First-principles data

Compound  Symmetry  Case  Functional  Remark  Result
orthorhombic Sc2Te3(001)/cubic IrP3(110) interface  -  -  r2SCAN+rVV10  -  work of separation per unit area 1.30 J/m2; shortest distance across the interface 2.56 Å; interfacial dipole shift 0.47 eV
Rb2MnI5Br  I4mm  -  PBEsol  -  magnetic moment per atom 0.3 μ_B/atom
Li5ReN4(010) surface  Pmmn  13.4 Å film  HSE06  -  surface ionisation energy 4.7 eV
Sc5Co2(001) surface  C2/c  9.5 Å film  PBEsol  -  E_surf 1.5 J/m2
Mo8P5  Pm  -  r2SCAN  -  mean Bader effective charge QB of Mo 0.63 e; mean Bader effective charge QB of P -1.00 e
Bi3ScO7  C2221  valence-band holes  r2SCAN with spin–orbit coupling  The undoped crystal's own electrons and holes change the coefficient by 10 μV/K or more up to 10²⁰ per cm³ at 300 K, up to 10²¹ at 600 K and up to 10²¹ at 900 K, and the second set's often at heavier doping and lower temperature too. Those values, of which some even have their sign reversed, hang on the overlap, and on giving electrons and holes the same relaxation time. r2SCAN can close a real gap. HSE06 gives these bands a gap of 0.12 eV  thermoelectric power at 600 K and a carrier density of 1e+18 cm⁻³ -40 μV/K; thermoelectric power at 600 K and a carrier density of 1e+19 cm⁻³ -38 μV/K; thermoelectric power at 600 K and a carrier density of 1e+20 cm⁻³ -12 μV/K; thermoelectric power at 600 K and a carrier density of 1e+21 cm⁻³ 95 μV/K
BaSc2Si3O10  P21/m  vanadium substituting for Sc, in the growth that favours it most  r2SCAN with HSE06 band edges  further charges may be stable  E_form (EF at midgap) 0.46 eV
ScInO3  R-3  In-on-Sc antisite, in the growth that favours it most  r2SCAN with HSE06 band edges  -  E_form (EF at midgap) 0.07 eV